With HSE06, we obtain for a disordered solid solution of Bi$_{1.267}$As$_{0.733}$Te$_3$ [R$\bar{3}$m] an E$_c$(k) − E$_{VBM}$ at zone-boundary k = (0.5, 0, 0.5) of 1.07 eV and an energy gap E$_g$ from the VBM to the CB valley at k ≈ (0.13, 0.13, 0) of 1.10 eV.
With HSE06, we obtain for a random alloy of Al0.923B0.077P [F-43m] an energy gap E$_g$ from the VBM to the CB valley at k ≈ (0.83, 0, 0) of 2.35 eV.
With HSE06, we obtain for a disordered solid solution of Cu$_2$ZnGe$_{0.25}$Sn$_{0.75}$S$_4$ [I$\bar{4}$2m] an E$_c$(k) − E$_{VBM}$ at zone-boundary k = (0.5, 0.5, 0) of 1.63 eV.